Calculated properties

Crystal & Space group & Functional & Remark & Result \\
\hline
KFe$_2$S$_3$ & Cmcm & r2SCAN & doubtful & cell volume 485.9 Å³; number of formula units Z 4; volume per atom 20.24 Å³ \\
La$_3$Cd & Pm-3m & LDA & - & cell volume 122.0 Å³; number of formula units Z 1 \\
Co2NiAl & R3m & PET-OMat-S (machine-learned potential) & - & cell volume (hexagonal axes) 277.5 Å³; number of formula units Z 6; volume per atom 11.56 Å³ \\
ZnSc$_2$GaZrN$_5$ & P3m1 & r2SCAN & - & cell volume (Z = 1) 117.4 Å³ \\
half-Heusler ZrCoSb & F-43m & r²SCANh & - & cell volume (12 atoms) 220.8 Å³ \\
RhAsSe & P2$_1$3 & HSE06 & - & cell volume (12 atoms) 208.6 Å³ \\
Cs$_3$AgZnGaSb$_3$ & P-62c & HSE06+D3 & - & cell volume (18 atoms) 630.0 Å³; volume per atom 35.00 Å³ \\
SrCaCu$_2$O$_4$ & P4/mmm & r2SCAN & - & cell volume 98.96 Å³; number of formula units Z 1; volume per atom 12.37 Å³ \\
GeSn & Pmna & r²SCAN+rVV10 & - & cell volume (8 atoms) 226.4 Å³; volume per atom 28.30 Å³ \\
La$_3$GaSi & P2$_1$/m & PBEsol & - & cell volume (10 atoms) 260.5 Å³ \\
CdHg4Se2Te3 & R3m & MACE-MPA-0 (machine-learned potential) & - & cell volume (hexagonal axes) 1039 Å³; number of formula units Z 3; volume per atom 34.62 Å³ \\
BaInN & P4/nmm & r2SCAN & - & cell volume (Z = 2) 143.9 Å³; volume per atom 23.98 Å³ \\
Ba$_3$SrO$_4$ & I4/mmm & HSE06 & - & cell volume (16 atoms) 322.7 Å³ \\
KAgSb2S4 & C2 & PBEsol & - & cell volume (Z = 2) 415.4 Å³ \\
HgMg$_3$Te$_4$ & P-43m & LAK & - & cell volume 283.1 Å³; number of formula units Z 1; volume per atom 35.39 Å³ \\
BiInO$_3$ & R3c & r²SCAN50 & - & cell volume (hexagonal axes, 30 atoms) 431.0 Å³ \\
SrRh6B4 & P6/mmm & r2SCAN & - & cell volume 154.8 Å³; number of atoms in the cell 11; volume per atom 14.07 Å³ \\
Ti$_3$CrC$_4$ & Pm-3m & r2SCAN & - & cell volume 78.56 Å³; number of formula units Z 1 \\
Ag$_2$CuSn & P3m1 & r2SCAN & - & cell volume 72.50 Å³; number of formula units Z 1; volume per atom 18.13 Å³ \\
half-Heusler MgCuSb & - & PET-OMat-S (machine-learned potential) & - & cell volume (12 atoms) 242.2 Å³ \\
Ru$_2$Rh$_4$In$_5$Ga & I4mm & PET-OMat-S (machine-learned potential) & - & cell volume (24 atoms) 395.0 Å³ \\
NiGa$_3$ & P4$_2$/mnm & r2SCAN & - & cell volume (16 atoms) 253.2 Å³; volume per atom 15.83 Å³ \\
RbKSi$_2$H$_6$ & R-3m & PBE & - & cell volume (hexagonal axes) 609.6 Å³; number of formula units Z 3 \\
ZrTe5 & Cmcm & PBE+D3(BJ) & - & cell volume (Z = 4) 773.1 Å³; volume per atom 32.21 Å³ \\